First-principles data

When a Ge-on-Se antisite (Ge_{Se}) in Sc₂GeSe₄ [Fd3̄m, No. 227] is calculated with r2SCAN+rVV10 with HSE06 band edges, the number of unpaired electrons (q = +1) is 1, the number of unpaired electrons (q = 0) is 0.00, the number of unpaired electrons (q = -1) is 1 and the number of unpaired electrons (q = -2) is 0.00.

When Ca₂NiTe₄O₁₀Cl₂ [P1̄, No. 2] is calculated with r2SCAN+U, the me* is 1.80 mₑ.

When Pd8AuAs2 [C2/m] is calculated with r2SCAN meta-GGA, the density of states at the Fermi level is 0.41 per eV per atom.

When K₂SeBr₂F₄ [I4/mmm, No. 139] is calculated with r2SCAN meta-GGA, the splitting of the top two valence bands is 1.26 eV.

When Dy₂Te₄O₁₁(001) [C2/c, No. 15] is calculated with r2SCAN meta-GGA, the surface energy is 0.30 J/m^2.

We ran r2SCAN+rVV10 on Ca₃Bi₂ [P3̄m1, No. 164] and found that its elastic shear modulus is 13.0 GPa, its elastic modulus is 34.0 GPa, its negative ratio of transverse to axial strain is 0.31, its volumetric mass density is 5.11 g/cm^3, its bulk modulus is 24.5 GPa and its universal anisotropy is 4.9.

When Ba₂CuSb₂ [C2/m, No. 12] is calculated with r2SCAN+rVV10, the reflectivity at 450 nm is 39 %, the reflectivity at 550 nm is 42 %, the reflectivity at 633 nm is 42 % and the reflectivity at 650 nm is 42 %.

When Ga3AlP2SbAs [P1] (at 1 GPa) is calculated with r2SCAN meta-GGA, the hole effective mass (harmonic mean over directions) is 0.200 mₑ.